{"formula": "RuPt2Zn", "sg": "P4/mmm", "xc": "PBEsol+DMFT", "Sommerfeld constant [mJ/(mol K²)]": 10.344}
{"formula": "rock-salt LuS", "sg": "Fm-3m", "xc": "r2SCAN", "distance to the convex hull [meV atom⁻¹]": 0.0, "cohesive energy [eV atom⁻¹]": 5.71, "DOS at the Fermi level [per eV per atom]": 0.41, "bare Sommerfeld coefficient [mJ/(mol K²)]": 1.92, "ρ_calc [g/cc]": 8.92}